Calculated properties

r2SCAN predicts that SrPd (Cmcm) has a shear modulus of 21 GPa and a Young's modulus of 54 GPa.
r2SCAN predicts that Ca<sub>3</sub>La<sub>2</sub>Y<sub>2</sub> (Cmmm) has a density of 3.52 g/cm³.